Task: estimate the Eliashberg theory (on r2SCAN's linear response, with PBEsol's spin-orbit correction) result for Bi4Y5Se (I4/m).
Answer: γ (r2SCAN, with SOC correction if any) 7.44 mJ/(mol K²), r2SCAN superconducting critical temperature from the anisotropic Eliashberg equations with any spin–orbit coupling (SOC) correction applied 0.0 K, electron-phonon coupling constant λ 0.21, Tc (isotropic Migdal–Eliashberg) 0.0 K, product λ⟨ω²⟩ of EPC constant and mean square phonon frequency in r2SCAN, with any SOC correction 44 meV² and ω_log (r2SCAN, with any SOC correction) 12.8 meV